First-principles data

When Gd₂PdGa₈Al₄ (space group P4/nbm) is calculated with PBE+U, the unit cell volume is 576.0 Å³ and the number of formula units Z is 2.

When CrV₂S₆ (space group C2/m) is calculated with rev-vdW-DF2, the cell volume V (Z = 2) is 301.5 Å³ and the volume per atom is 16.75 Å³.

When Y₃ScS₆ (space group R3̄) is calculated with r2SCAN, the unit cell volume (hexagonal axes, Z = 6) is 1473 Å³ and the volume per atom is 24.55 Å³.

When TiAuGa (space group P6₃/mmc) is calculated with r2SCAN+rVV10, the volume of the unit cell is 97.26 Å³ and the number of atoms in the cell is 6.

We ran PBE on YCu4Zn (space group P-6m2) and found that its unit cell volume (6 atoms) is 92.70 Å³.

We ran r2SCAN+SOC on NbPt2Ag (space group P4/mmm) and found that its unit-cell volume is 65.53 Å³ and its number of atoms in the cell is 4.

When TiTaN₂ (space group P3̄m1) is calculated with PET-OMat-S (machine-learned potential), the unit cell volume is 41.93 Å³, the number of formula units Z is 1 and the volume per atom is 10.48 Å³.

When BaSrYTaO6 (space group P42/n) is calculated with r2SCAN, the volume of the unit cell is 584.8 Å³ and the number of atoms in the cell is 40.

We ran PET-MAD-S 1.6 (machine-learned potential) on MgPtTe (space group F4̄3m) and found that its cell volume (12 atoms) is 259.1 Å³.

We ran PBE on Sc3CdN (space group Pm-3m) and found that its conventional cell volume (Z = 1) is 89.45 Å³.

We ran r2SCAN on Pb2SnTiO6 (space group Fm-3m) and found that its cell volume is 511.2 Å³ and its number of formula units Z is 4.

When In₂GaAl₃N₆ (space group P31m) is calculated with PBEsol, the volume of the conventional unit cell (Z = 1) is 146.3 Å³.

When GaTaBr₆ (space group C2/m) is calculated with r2SCAN+rVV10, the unit cell volume is 498.2 Å³ and the number of formula units Z is 2.

We ran GFN1-xTB (tight binding) on ZnPb₄Se₄Te (space group I4mm) and found that its conventional cell volume is 527.8 Å³, its number of formula units Z is 2 and its volume per atom is 26.39 Å³.

When CsSi (space group Cmcm) is calculated with SevenNet-0 (machine-learned potential), the unit cell volume (Z = 4) is 301.3 Å³ and the volume per atom is 37.66 Å³.

When MoTe₂ (space group P6̄m2) is calculated with r2SCAN+D4, the unit cell volume (Z = 1) is 85.50 Å³.

When Ca₂OSe (space group P1̄) is calculated with r2SCAN, the conventional cell volume is 1475 Å³, the number of atoms in the cell is 72 and the volume per atom is 20.49 Å³.

We ran r2SCAN on LuKO₂ (space group R3̄m) and found that its unit cell volume (hexagonal axes) is 213.8 Å³ and its number of atoms in the cell is 12.

When SmNi₂Sn₂ (space group P4/nmm) is calculated with r2SCAN, the unit-cell volume (10 atoms) is 194.2 Å³.

We ran PBEsol on ZnV₂O₆ (space group Amm2) and found that its unit cell volume is 266.7 Å³, its number of atoms in the cell is 18 and its volume per atom is 14.82 Å³.

We ran r2SCAN+SOC on Mg₂ScAu (space group F4̄3m) and found that its volume of the unit cell is 304.4 Å³ and its number of formula units Z is 4.

When Fe₅Co (space group Cmmm) is calculated with PBEsol, the unit-cell volume is 131.4 Å³ and the number of formula units Z is 2.

When PbZn₄Te₅ (space group R3̄m) is calculated with r2SCAN, the conventional cell volume (hexagonal axes) is 763.6 Å³ and the number of formula units Z is 3.

When RbScCl₃ (space group P6₃/mmc) is calculated with HSEsol, the cell volume is 528.8 Å³ and the number of atoms in the cell is 20.